First-principles data

Compound, Symmetry, Theory, Result
cubic AsCa3Cl3, "Pm-3m, cubic", DFT (r2SCAN), density 2.64 g/cm³; decomposition energy ΔEd (compound minus competing phases) -27 meV atom⁻¹; cohesive energy 4.17 eV per atom
orthorhombic Nb3Zr, "Cmmm, orthorhombic", DFT (r2SCAN), density 8.01 g/cm³; decomposition energy ΔEd (compound minus competing phases) 78 meV atom⁻¹; cohesive energy 6.17 eV per atom; Fermi-level density of states 1.48 per eV per atom
monoclinic AlI5Sb, "C2, monoclinic", r2SCAN+D4, density 4.12 g/cm³; decomposition energy ΔEd (compound minus competing phases) 25 meV atom⁻¹
tetragonal SbSmTe, "P4/nmm, tetragonal", r2SCAN+rVV10, density 7.62 g/cm³; decomposition energy ΔEd (compound minus competing phases) -102 meV atom⁻¹; Fermi-level density of states 0.21 per eV per atom
orthorhombic CaI4Sn, "Pmm2, orthorhombic", optB86b-vdW, density 4.50 g/cm³; decomposition energy ΔEd (compound minus competing phases) 56 meV atom⁻¹
tetragonal BiDy5Pd2, "I4/mcm, tetragonal", DFT-PBE, density 9.74 g/cm³; decomposition energy ΔEd (compound minus competing phases) 2 meV atom⁻¹; Fermi-level density of states 0.83 per eV per atom
hexagonal Ag5La6Mg7, "P-62m, hexagonal", DFT (r2SCAN), density 5.31 g/cm³; decomposition energy ΔEd (compound minus competing phases) 18 meV atom⁻¹; cohesive energy 3.00 eV per atom; Fermi-level density of states 1.00 per eV per atom
rhombohedral GePbTe2, "R3m, rhombohedral", r2SCAN+rVV10, density 7.25 g/cm³; cohesive energy 3.26 eV per atom
CsAuGa, I-42m, DFT (r2SCAN), density 6.41 g/cm³; decomposition energy ΔEd (compound minus competing phases) 131 meV atom⁻¹; cohesive energy 2.53 eV per atom
rhombohedral Cl5O2S2, "R3, rhombohedral", r2SCAN+rVV10, density 2.10 g/cm³; decomposition energy ΔEd (compound minus competing phases) 104 meV atom⁻¹; cohesive energy 2.59 eV per atom
orthorhombic Al3Co2Ni, "Cmcm, orthorhombic", DFT (r2SCAN), density 6.16 g/cm³; decomposition energy ΔEd (compound minus competing phases) 5 meV atom⁻¹; cohesive energy 4.73 eV per atom; Fermi-level density of states 0.28 per eV per atom
YPaPt2, Pmmn, DFT (r2SCAN), density 13.22 g/cm³; cohesive energy 6.68 eV per atom; Fermi-level density of states 0.948 per eV per atom